DFT results

| formula | space group | functional | result |
|---|---|---|---|
| NaTaO$_{2}$ | #194 | DFT (r2SCAN) | convex hull distance ΔE$_{hull}$ 17 meV per atom; E$_{coh}$ per atom 6.12 eV per atom; ρ 9.05 g/cc; E$_{form}$ (SOC) -2.435 eV per atom |
| CuSn(BO$_{3}$)$_{2}$ | #2 | DFT (r2SCAN) | convex hull distance ΔE$_{hull}$ 47 meV per atom; E$_{coh}$ per atom 5.64 eV per atom; ρ 5.15 g/cc; E$_{form}$ (SOC) -1.975 eV per atom |
| Cu$_{2}$ZrF$_{8}$ | #23 | DFT (r2SCAN) | convex hull distance ΔE$_{hull}$ 38 meV per atom; E$_{coh}$ per atom 4.67 eV per atom; ρ 4.44 g/cc |
| AgRuO4F | C2/m | DFT (r2SCAN) | convex hull distance ΔE$_{hull}$ 90 meV per atom; E$_{coh}$ per atom 3.82 eV per atom; ρ 4.11 g/cc |